Computed values

According to r²SCAN, the 151Eu Mössbauer effect in EuMg$_{2}$Al$_{2}$N$_{4}$ in Cm has a Eu isomer shift relative to EuF$_{3}$ of -11.2 mm/s, a Eu Mössbauer quadrupole coupling constant e²qQ of -4.64 mm/s, an electric field gradient V$_{zz}$ at Eu of -3.69 ×10²¹ V/m² and an EFG asymmetry (Eu) of 0.88.

According to r2SCAN+rVV10, C$_{6}$H$_{9}$BBr$_{3}$P in P2$_{1}$/c has an enthalpy of formation of -0.11 eV atom⁻¹.

At the r2SCAN + spin-orbit coupling level, ZnIn$_{2}$TeSe$_{3}$ in P1 shows an intrinsic conductivity normalised by the scattering time τ along the axis of highest σ at 600 K of 4.5e-05 ×10¹⁸ per Ω m s, an intrinsic conductivity normalised by the scattering time τ along the axis of highest σ at 900 K of 0.0039 ×10¹⁸ per Ω m s, an undoped conductivity-to-relaxation-time ratio in the second most conductive principal direction at 600 K of 2.6e-05 ×10¹⁸ per Ω m s, an undoped conductivity-to-relaxation-time ratio in the second most conductive principal direction at 900 K of 0.0024 ×10¹⁸ per Ω m s, an undoped σ/τ along the least conducting axis at 600 K of 2.3e-05 ×10¹⁸ per Ω m s and an undoped σ/τ along the least conducting axis at 900 K of 0.0021 ×10¹⁸ per Ω m s.

At the HSE level, LiH$_{2}$PO$_{4}$ in C2 shows a theoretical E$_{gap}$ of 7.71 eV.

According to r²SCAN, Zr$_{4}$TiGa$_{3}$ in Pmm2 has a R(450 nm) of 50 %, a R(550 nm) of 52 %, a R(633 nm) of 55 % and a R(650 nm) of 55 %.

According to r2SCAN+rVV10, an In (101) (I4/mmm)/TiGe$_{2}$ (010) (Fddd) stack has a W$_{sep}$ of 1.42 J/m², a closest atomic contact across the interface of 2.74 Å and a ΔΦ (In relative to TiGe$_{2}$) of -0.672 eV.

At the r²SCAN level, MoNi2Pt2 in C2/m shows an absorption cross section per unit volume of a small sphere in water from 400 to 700 nm of 7.3 μm²/μm³ and an absorption cross section per unit volume of a small sphere in water from 700 to 1350 nm of 2.3 μm²/μm³.

According to r²SCAN, TiNiSb in F-43m (remark: without LO-TO splitting) has a maximum zone-center phonon frequency (no LO-TO splitting) of 228 1/cm.